Simulation summary

RuBr₄ (space group No. 65) was studied in r²SCAN+rVV10, where its formation energy relative to the convex hull equals 0.0 meV per atom, its E_coh equals 2.88 eV per atom and its mass per unit volume equals 5.11 g/cm3.
Within DFT-r2SCAN, Ba₂SmCu₃O₆ (space group No. 123) (remark: 4f levels left out) is found to have a formation energy relative to the convex hull of 0.0 meV per atom, a mass per unit volume of 6.62 g/cm3 and a total magnetization excluding 4f moments of 0.00 μB per formula unit.
Within r²SCAN+U+rVV10, TlCaCo2Cl8 (space group P-1) is found to have a formation energy relative to the convex hull of 129 meV per atom, a mass per unit volume of 3.46 g/cm3 and an E_form (SOC) of -1.312 eV per atom.
AgCrHfS₄ (space group No. 10) was studied in DFT-r2SCAN, where its formation energy relative to the convex hull equals 24 meV per atom, its E_coh equals 4.68 eV per atom, its mass per unit volume equals 5.43 g/cm3 and its E_form (SOC) equals -1.173 eV per atom.
Within DFT-r2SCAN, Cu₄(PO₄)₃ (space group No. 2) is found to have a formation energy relative to the convex hull of 59 meV per atom, an E_coh of 4.76 eV per atom and a mass per unit volume of 3.83 g/cm3.
Within DFT-r2SCAN, LiCaTmF6 (space group P42nm) (remark: 4f levels left out) is found to have a formation energy relative to the convex hull of 112 meV per atom and a mass per unit volume of 4.37 g/cm3.
Within DFT-r2SCAN, Na2GdTbO4 (space group I-4m2) (remark: 4f levels left out) is found to have a formation energy relative to the convex hull of 1 meV per atom, a mass per unit volume of 6.34 g/cm3 and a total magnetization excluding the 4f moments of terbium of 0.00 μB per formula unit.
Within r²SCAN+rVV10, C13H14AgClN2O4S2 (space group P-1) is found to have a formation energy relative to the convex hull of 455 meV per atom, an E_coh of 4.49 eV per atom and a mass per unit volume of 2.02 g/cm3.
Within r²SCAN+rVV10, K₃DyY₂S₆ (space group No. 12) (remark: 4f levels left out) is found to have a formation energy relative to the convex hull of 0.0 meV per atom and a mass per unit volume of 3.53 g/cm3.
Rb₄FeSbCl₁₂ (space group No. 123) was studied in r²SCAN+U+rVV10, where its formation energy relative to the convex hull equals 0.0 meV per atom, its mass per unit volume equals 3.20 g/cm3 and its E_form (SOC) equals -1.600 eV per atom.
Cu₃(PO₄)₂ (space group No. 146) was studied in DFT-r2SCAN, where its formation energy relative to the convex hull equals 86 meV per atom, its E_coh equals 4.75 eV per atom and its mass per unit volume equals 4.11 g/cm3.
Ba₂In₂Se₅ (space group No. 61) was studied in r²SCAN+rVV10, where its formation energy relative to the convex hull equals 0.0 meV per atom, its E_coh equals 4.10 eV per atom and its mass per unit volume equals 5.40 g/cm3.